Within r2SCAN+rVV10, monoclinic TlAtBr$_4$ (#15) is found to have a band centre from the valence band top (filled shells, Br 4p) of -2.13 eV.

MoSeS (P-6m2) was studied in r2SCAN + SOC (remark: The undoped crystal's own electrons and holes change the coefficient by 10 μV/K or more up to 10¹⁸ per cm³ at 600 K and up to 10¹⁹ at 900 K, and the second set's often at heavier doping and lower temperature too. Those values hang on the gap, and on giving electrons and holes the same relaxation time. r2SCAN usually makes a gap too narrow. HSE06 gives these bands a gap of 0.97 eV), where its undoped Seebeck coefficient (600 K) equals -98 μV/K and its undoped Seebeck coefficient (900 K) equals -66 μV/K.

Cs6Au5Br (C2/m) was studied in DFT-r2SCAN, where its formation energy equals -0.59 eV/atom.

Within DFT-r2SCAN, monoclinic Ca$_2$In$_3$GaTe$_8$ (#6) (+3.6% biaxial strain in the (010) plane, other dimensions held) is found to have a lowest optical phonon at the zone centre (negative if imaginary) of 23.00 cm⁻¹.

ordered PtTe0.5S0.5Se (C2/m) was studied in HSE06+D3(BJ) (remark: doubtful: it relaxed to a cell whose proportions differ from the given one's by over 8%), where its density of states within about 0.4 eV of the Fermi level equals 0.201 states/eV per atom and its energy of mixing from PtSSe and PtTeSe in the P2/m structure equals 37.16 meV/atom.

Within DFT-r2SCAN, rhombohedral ZnGa$_{12}$Al$_6$ (#148) is found to have an electrons per atom (filled shells, Zn 3d) of 9.9, a band centre from the Fermi level (filled shells, Zn 3d) of -7.88 eV, an electrons per atom (filled shells, Ga 4s) of 1.2, a band centre from the Fermi level (filled shells, Ga 4s) of -5.98 eV, an electrons per atom (filled shells, Ga 4p) of 2.0 and a band centre from the Fermi level (filled shells, Ga 4p) of -3.94 eV.

Within DFT-r2SCAN, ZrBeGe (P63/mmc) is found to have a field gradient Vzz (Zr) of -0.15 ×10²¹ V/m², a field gradient's asymmetry (Zr) of 0.00, a quadrupole coupling size (Zr) of 0.627 MHz, a highest NQR line (Zr) of 0.188 MHz, a field gradient Vzz (Be) of -0.09 ×10²¹ V/m² and a field gradient's asymmetry (Be) of 0.00.

trigonal In$_5$O$_2$ (#164) (spin-orbit: if heavy) was studied in DFT-r2SCAN, where its logarithmic mean energy of the phonons that couple in r2SCAN, with any correction for spin-orbit coupling equals 6.4 meV, its London penetration depth without defects in r2SCAN, with any correction for spin-orbit coupling equals 41 nm, its coherence length without defects in r2SCAN, with any correction for spin-orbit coupling equals 142 nm, its spread of the superconducting gap over the Fermi surface in r2SCAN, with any correction for spin-orbit coupling equals 22 % and its product of λ and the phonons' mean square energy in r2SCAN, with any correction for spin-orbit coupling equals 121 meV².

monoclinic Cs$_2$Ce$_2$PaS$_6$ (#12) was studied in r2SCAN+rVV10, where its energy above hull equals 26 meV/atom, its cohesive energy equals 5.30 eV/atom, its density equals 4.36 g/cm³ and its formation energy with spin-orbit coupling equals -2.064 eV/atom.

orthorhombic YNiAl$_2$ (#62) was studied in DFT-r2SCAN, where its formation energy equals -0.65 eV/atom.

Within DFT-r2SCAN, InGaAl2Sb2As2 (Cm) (+2.4% uniaxial strain along [010]) is found to have a volume of 27.5 Å³/atom.

Within DFT-PBEsol, monoclinic La$_4$Ir$_4$NiPd (#12) is found to have a formation energy of -0.59 eV/atom.